First-principles data

With r2SCAN+rVV10, we obtain for Cs2Ac2USe6 (space group C2/m) an energy of formation of -1.92 eV per atom.
Calculations on Cu2TeBr6 (space group R-3) with r2SCAN+rVV10 yield an energy of formation of -0.36 eV per atom.
Calculations on Ba2BiInO6 (space group Fm-3m) with r²SCAN yield an energy of formation of -2.14 eV per atom.
Calculations on CaPd2B (space group P6_222) with r²SCAN yield an energy of formation of -0.57 eV per atom.
Calculations on Gd3InO6 (space group Ia-3) with HSE06 yield an energy of formation of -3.04 eV per atom.
Calculations on ZnMg3SeTe3 (space group Pmm2) with LDA (remark: doubtful: it includes the strain energy of another functional's geometry) yield an energy of formation of -0.77 eV per atom.
Calculations on double perovskite Ba2CdReO6 with r²SCAN yield an energy of formation of -2.34 eV per atom.
With r2SCAN+SOC, we obtain for TiSb2Rh9 (space group P-3m1) an energy of formation of -0.39 eV per atom.
Calculations on Pb4CdS2Te3 (space group Cm) with HSE06 yield an energy of formation of -0.46 eV per atom.
With HSE06, we obtain for CuTaO3 (space group C2/m) an energy of formation of -2.20 eV per atom.
Calculations on Mg2ZnN2 (space group C2/m) with PBEsol yield an energy of formation of -0.51 eV per atom.
Calculations on FrGdTe4 (space group P4/nbm) with r2SCAN+rVV10 yield an energy of formation of -1.10 eV per atom.
Calculations on Sc2Ni2Ga3 (space group C2/m) with r²SCAN yield an energy of formation of -0.63 eV per atom.
Calculations on C11H20N2S3 (space group P1) with SevenNet-0+D3(BJ) (machine-learned potential) yield an energy of formation of -0.18 eV per atom.
Calculations on La3Zn4Ge4 (space group Immm) with r²SCAN yield an energy of formation of -0.69 eV per atom.
Calculations on LaRuAl4 (space group Pmma) with r²SCAN yield an energy of formation of -0.62 eV per atom.
With r²SCAN, we obtain for Mg2CrPd8 (space group C2/m) an energy of formation of -0.36 eV per atom.
Calculations on Ba3(AsO4)2 (space group R-3m) with r2SCANh yield an energy of formation of -2.54 eV per atom. Measurements on it find a formation enthalpy of -3421.7 kJ/mol (298.15 K).
Calculations on Zn4BeS5 (space group I-4) with r²SCAN yield an energy of formation of -1.02 eV per atom.
With r²SCAN, we obtain for La2Ag2Sn (space group Immm) an energy of formation of -0.49 eV per atom.
Calculations on C8H30N4O12P4 (space group P-1) with r2SCAN+rVV10 yield an energy of formation of -0.83 eV per atom.
With LDA, we obtain for Mg3ZnO4 (space group C2/m) an energy of formation of -2.53 eV per atom.
With PET-OMAD-S (machine-learned potential), we obtain for ZrCu2Ga (space group P4/mmm) an energy of formation of -0.19 eV per atom.
Calculations on RuCo4Ga3 (space group P4/mmm) with SOGGA11 yield an energy of formation of -0.12 eV per atom.